{"compound": "C3H10Cl2N2", "space_group": "P21/c", "method": "r²SCAN+rVV10", "E above hull [meV per atom]": 298, "energy of cohesion [eV/atom]": 3.69, "density ρ [g/cm^3]": 1.53}
{"compound": "Mg3TiO2(BO3)2", "space_group": "Pmc21", "method": "DFT-r2SCAN", "E above hull [meV per atom]": 10, "energy of cohesion [eV/atom]": 6.19, "density ρ [g/cm^3]": 3.33, "measured": "Mg3TiO2(BO3)2 (warwickite, Pnma): density = 3.35 g/cm³"}
{"compound": "C14H14N4O7", "space_group": "P21", "method": "r²SCAN+rVV10", "E above hull [meV per atom]": 372, "energy of cohesion [eV/atom]": 4.85, "density ρ [g/cm^3]": 1.58}
{"compound": "potassium sodium selenide KNaSe3", "space_group": "Cmc21", "method": "r²SCAN+rVV10", "E above hull [meV per atom]": 21, "energy of cohesion [eV/atom]": 2.89, "density ρ [g/cm^3]": 3.67}